Calculated properties

Ca2AlOsO6 in P2_1/c, No. 14 by HSE06 hybrid DFT → computed min. direct gap 2.41 eV
Ba4Pb3Ti4Nb4O24 in P-43m, No. 215, gap: HSE06 by Meep, on r2SCAN → mask's best-focus shift between two pitches 7.0 nm, photomask dense-line image contrast 99.5 %
C18H20Ag2N8 in P-1, No. 2 by r2SCAN+rVV10 → hole effective mass along the a axis 2.1 m_0, mh* (28° from b*) 36 m_0
Ca2Cu4AgGa3 in P-4m2 by r2SCAN meta-GGA → mean atomic volume 18 Å³/atom
WTaPd4 in P4/mmm by GGA-PBEsol → ΔEf -0.2 eV per atom
Ba4Mg3Zn in P4/mmm by rMS-RPBEl → ΔEf -0.1 eV per atom
InAsTe2 in R3m, No. 160 by r2SCAN+rVV10 → mean atomic volume 29 Å³/atom
BaCa2Cu2Ge2 in R-3m, No. 166 by r2SCAN meta-GGA → ΔEf -0.5 eV per atom
tricopper silicide (Cu3Si) in C2/m, No. 12, neutral Cu vacancy (site 2 of 3), 32-atom cell, Cu-rich by r2SCAN+rVV10 (remark: doubtful: it includes the strain energy of another functional's geometry) → energy of formation 0.8 eV
CuPdCl6 in C2/m, No. 12 by r2SCAN + SOC → m_orb(Cu) for M ∥ [1 0.15 1] 0.023 μ_B, orbital magnetic moment of copper with spins along [1 −3 1] 0.023 μ_B
Zr6C4P in Cmcm, No. 63 by r2SCAN meta-GGA → intensity reflection coefficient at 450 nm 43 %, intensity reflection coefficient at 550 nm 44 %, intensity reflection coefficient at 633 nm 44 %, intensity reflection coefficient at 650 nm 45 %
CaCoGa3 in C2/m, No. 12 by r2SCAN meta-GGA → Ca-3d N(EF) per eV per Ca atom 0.24, Co-3d N(EF) per eV per Co atom 0.54, Ga-4s N(EF) per eV per Ga atom 0.025, Ga-4p N(EF) per eV per Ga atom 0.19
C16H6F4N4 in P2_1/c, No. 14 by r2SCAN+rVV10 → NN H–N separation 1.03 angstrom, NN C–H separation 1.08 angstrom, C–C nearest-neighbor distance 1.21 angstrom, NN C–F separation 1.33 angstrom, NN C–N separation 1.33 angstrom
CoNi5Ir2 in Pbam, No. 55 by r2SCAN meta-GGA → electric field gradient (EFG) Vzz at cobalt nuclei 0.34 ×10²¹ V/m², absolute value of eQV_zz/h at the cobalt nucleus 3.46 MHz, highest Co NQR frequency 0.741 MHz
Rb4NaNp3S8 in R-3m by r2SCAN+rVV10 → DOS at the Fermi level 0.25 per eV per atom
MgNi4Cu in F-43m, No. 216, neutral Cu vacancy, Cu-rich by r2SCAN meta-GGA (remark: ends as Ni on Cu's site beside a vacancy of Ni) → unrelaxed defect formation energy 1.39 eV, ΔM_net 1.5 μ_B